First-principles data

Crystal & Space group & Functional & Unit cell volume [Å³] & Number of atoms in the cell & Volume per atom [Å³] \\
\hline
LaYO3 & P3m1 & DFT-PBE & 76.16 & 5 & 15.23 \\